{"formula": "Ba3SrIrO6(10-11) surface", "sg": "R-3c", "case": "outermost layer Ba, subsurface O, from the bulk band edges", "xc": "HSE06", "conduction band minimum below the vacuum level [eV]": 2.27}